## rhombohedral Al5Co2Ni [R-3m, No. 166], 3 GPa
PBEsol+DMFT results
Sommerfeld parameter γ: 50.416 mJ/(mol K²)

## tetragonal Fe8V4Y [I4/mmm, No. 139]
DFT-r2SCAN results
convex hull distance ΔE_hull: 79 meV/atom
cohesive energy: 4.66 eV/atom
density of states at the Fermi energy: 0.54 per eV per atom
band-structure Sommerfeld coefficient γ_band: 16.4 mJ/(mol K²)
theoretical density: 6.97 g cm⁻³

## orthorhombic lithium aluminum diselenide (LiAlSe2) [Pna21, No. 33]
DFT-r2SCAN results
vibrational contribution to the entropy at 50 K: 14.4 J/(mol K)
vibrational contribution to the entropy at 100 K: 39.6 J/(mol K)
vibrational contribution to the entropy at 200 K: 84.0 J/(mol K)
vibrational contribution to the entropy at 298 K: 117.2 J/(mol K)
vibrational contribution to the entropy at 600 K: 182.8 J/(mol K)
vibrational contribution to the entropy at 1000 K: 232.4 J/(mol K)

## tetragonal Al2CrMn [P4mm, No. 99]
DFT-r2SCAN results
convex hull distance ΔE_hull: 156 meV/atom
cohesive energy: 3.60 eV/atom
density of states at the Fermi energy: 0.53 per eV per atom
band-structure Sommerfeld coefficient γ_band: 4.96 mJ/(mol K²)
theoretical density: 4.84 g cm⁻³

## a-Al23.2Si9.5B5.3O61.9
r2SCAN+rVV10 results
remark: a learned potential made the glass
vibrational entropy at 300 K: 1.60 k_B per atom
ZPE: 100 meV/atom

## tetragonal Ba3Ni2O6 [I4/mmm, No. 139], (100) biaxial strain, ε = -2.4%
PBEsol+DMFT results
Sommerfeld parameter γ: 52.29 mJ/(mol K²)

## VMn2Pd5 [Pbam]
DFT-r2SCAN results
convex hull distance ΔE_hull: 30 meV/atom
cohesive energy: 4.35 eV/atom
density of states at the Fermi energy: 0.65 per eV per atom
band-structure Sommerfeld coefficient γ_band: 12.24 mJ/(mol K²)
theoretical density: 9.75 g cm⁻³

## Ag5Zn [R32]
DFT-r2SCAN results
convex hull distance ΔE_hull: 15 meV/atom
cohesive energy: 2.64 eV/atom
density of states at the Fermi energy: 0.27 per eV per atom
band-structure Sommerfeld coefficient γ_band: 3.78 mJ/(mol K²)
theoretical density: 9.99 g cm⁻³